Simulation summary

CaTaO2N (space group Pmc21) / vdW-DF2 / heat of formation: -2.7 eV per atom